DFT results

Ca2PtBi (P4/mmm, No. 123)
functional: r²SCAN+rVV10
unit cell volume: 100.0 Å³
number of formula units Z: 1

potassium fluorohafnate (Fm-3m, No. 225)
functional: r2SCAN
volume of the unit cell (36 atoms): 615.6 Å³

Cu2O (Pn-3m)
functional: LDA
volume of the unit cell (Z = 2): 73.12 Å³

BiGaSe3 (P21/m)
functional: PET-OMAD-S+D3(BJ) (machine-learned potential)
volume of the unit cell (Z = 2): 277.4 Å³
volume per atom: 27.74 Å³

vacancy-ordered double perovskite rubidium hexachlorotitanate(IV)
functional: HSE06
volume of the conventional unit cell: 1042 Å³
number of atoms in the cell: 36
volume per atom: 28.94 Å³

YAsTe (Pnma, No. 62)
functional: PET-MAD-S 1.6 (machine-learned potential)
volume of the unit cell: 306.2 Å³
number of formula units Z: 4

BaTi2SnO6 (R3m, No. 160)
functional: r²SCAN+rVV10
volume of the conventional unit cell (hexagonal axes): 380.7 Å³
number of formula units Z: 3

CuNb2Se6 (C2/m, No. 12)
functional: rev-vdW-DF2
volume of the unit cell (18 atoms): 394.4 Å³

Ru7Si8 (Pm-3m, No. 221)
functional: r2SCAN
cell volume V (15 atoms): 194.1 Å³
volume per atom: 12.94 Å³

Ga5AlSb6 (P3m1, No. 156)
functional: PBEsol
volume of the conventional unit cell: 342.6 Å³
number of atoms in the cell: 12

C4H11NO2Se (Pmn2_1, No. 31)
functional: SevenNet-0+D3(BJ) (machine-learned potential)
cell volume (38 atoms): 341.0 Å³
volume per atom: 8.973 Å³

Li4ZnN2 (R-3m)
functional: SevenNet-0 (machine-learned potential)
cell volume V (hexagonal axes, 21 atoms): 221.2 Å³
volume per atom: 10.54 Å³

Ca2LaRh2O7 (Cmc21)
functional: r²SCAN+rVV10
cell volume V (48 atoms): 596.6 Å³

CsPbCl2F (Amm2, No. 38)
functional: r²SCAN+rVV10
unit-cell volume: 606.6 Å³
number of atoms in the cell: 20

β-zirconium(IV) molybdate
functional: PBE
cell volume V: 594.4 Å³
number of atoms in the cell: 44
volume per atom: 13.51 Å³

Ba3Al3P5 (R-3c)
functional: r²SCAN+rVV10
unit cell volume (hexagonal axes): 5354 Å³
number of atoms in the cell: 198

rock salt gallium(III) nitride
functional: GFN1-xTB (tight binding)
cell volume V: 88.11 Å³
number of atoms in the cell: 8

NaCdAs (P-6m2, No. 187)
functional: PET-MAD-S 1.6 (machine-learned potential)
cell volume V: 78.68 Å³
number of atoms in the cell: 3

SrZnF4 (P4/mmm, No. 123)
functional: SevenNet-l3i5 (machine-learned potential)
volume of the unit cell (Z = 1): 82.66 Å³
volume per atom: 13.78 Å³

AuInMoS4 (P2, No. 3)
functional: r²SCAN+rVV10
unit cell volume (56 atoms): 1188 Å³
volume per atom: 21.21 Å³

LaNpAu4Ge4 (Cmmm)
functional: PBEsol+D3(BJ)-ATM
conventional cell volume: 379.7 Å³
number of formula units Z: 2

NaAu3ZrTe4 (P-43m, No. 215)
functional: vdW-DF3-opt2
cell volume (Z = 1): 277.5 Å³

CoTeMoO6 (P21212)
functional: rVV10
remark: not the ground state
volume of the conventional unit cell (Z = 2): 239.5 Å³

Ti3Ag3Pd2 (R-3m)
functional: EAM (force field)
cell volume (hexagonal axes): 406.9 Å³
number of formula units Z: 3

Sr6TaS8 (Fm-3m)
functional: SOGGA
unit cell volume (Z = 4): 1601 Å³

Ag3Sb (I4_1/amd, No. 141)
functional: r2SCAN
volume of the conventional unit cell: 640.0 Å³
number of atoms in the cell: 32
volume per atom: 20.00 Å³

SbSBr (C2/m)
functional: r²SCAN+D3(BJ)
unit-cell volume: 326.1 Å³
number of atoms in the cell: 12
volume per atom: 27.17 Å³

CrWMo2Pt8 (I4/mmm, No. 139)
functional: PBEsol
conventional cell volume (24 atoms): 353.2 Å³

BiSF (Pnma, No. 62)
functional: BEEF-vdW
conventional cell volume (12 atoms): 246.6 Å³

V5Nb3 (P4/mmm, No. 123)
functional: PBEsol
cell volume: 117.5 Å³
number of atoms in the cell: 8

TaVN2 (P31m, No. 157)
functional: PBE
unit-cell volume: 126.2 Å³
number of formula units Z: 3

CsTlCdTiO4 (I-4)
functional: PBEsol
volume of the unit cell: 297.7 Å³
number of atoms in the cell: 16